DFT results

- monoclinic InCoHf$_2$(10$\bar{1}$) (space group C2/m, monoclinic), spin polarization neglected: r²SCAN+rVV10 E$_{vac}$ − E$_F$ 4.1 eV
- TaW2Mo (space group Imm2), (010) surface, 6.7 Å film: optB86b-vdW E$_{vac}$ − E$_F$ 4.9 eV
- Nd3CuGe2 (001) surface (space group Pnma, no. 62): r2SCAN E$_{vac}$ − E$_F$ 3.4 eV
- SnHf$_2$S$_5$Se, vanadium-for-hafnium substitution (next to 6 S) in a sheet, 1-in-6 replacement: LDA E$_{vac}$ − E$_F$ 6.2 eV